First-principles data

At the PBEsol with spin–orbit coupling level, CuAl2-type Ta2Ni [I4/mcm] shows a ρ_a(300 K) of 64 μΩ cm and an electrical resistivity along the c axis at 300 K of 39 μΩ cm.
At the DFT-PBEsol level, LaNi2SbAs [Cmcm] shows a ρ of 8.203 g/cc, an average distance from each atom to its closest neighbor of 2.539 angstrom, a lattice parameter a of 6.083 angstrom, a b-axis lattice constant of 10.15 angstrom, a lattice constant c of 5.941 angstrom and a Ni-site bond length averaged over the 8 nearest neighbours of 2.681 angstrom.